GGA-PBEsol run on TiPdAu2 in Pmmn finished: volume of the unit cell (8 atoms) = 125.9 Å³, volume per atom = 15.73 Å³
PET-OMAD-S (machine-learned potential) run on GaAlIn4Zr6 in I4/mmm finished: volume of the unit cell = 486.2 Å³, number of atoms in the cell = 24
rigid-ion Morse (force field) run on anatase-type ZrO2 finished: volume of the unit cell = 171.0 Å³, number of formula units Z = 4
r²SCAN run on Ru2MgGd3 in P4/mmm finished: volume of the unit cell = 138.3 Å³, number of formula units Z = 1
PET-OMAD-S (machine-learned potential) run on In8P3As2Sb3 in Pm finished: volume of the unit cell = 469.4 Å³, number of formula units Z = 1
r²SCAN run on ZnLu2SrO5 in Cmcm finished: volume of the unit cell (36 atoms) = 483.1 Å³
r²SCAN run on AuV in Cmmm finished: volume of the unit cell = 122.6 Å³, number of formula units Z = 4
r²SCAN run on Ti5Co2B12 in Immm finished: volume of the unit cell = 316.5 Å³, number of formula units Z = 2, volume per atom = 8.330 Å³
GGA-PBEsol run on Pt8Hf in I4/mmm finished: volume of the unit cell (18 atoms) = 276.8 Å³, volume per atom = 15.38 Å³
GGA-PBEsol run on RhGeTe in Pbca finished: volume of the unit cell (Z = 8) = 464.6 Å³
WC run on In3As2Sb in I-4m2 finished: volume of the unit cell = 367.6 Å³, number of atoms in the cell = 12
HSE run on ZrBa6O8 in Fm-3m finished: volume of the unit cell = 1241 Å³, number of atoms in the cell = 60
GGA-PBEsol run on Co3Zr3Ge2Si in P-6 finished: volume of the unit cell = 133.2 Å³, number of formula units Z = 1
HSEsol run on CrCl2 in Pnnm finished: volume of the unit cell = 136.8 Å³, number of atoms in the cell = 6
GGA-PBEsol run on C15 Al2Y finished: volume of the unit cell (24 atoms) = 477.1 Å³
r²SCAN run on ZnPb5STe5 in P3m1 finished: volume of the unit cell = 488.0 Å³, number of formula units Z = 1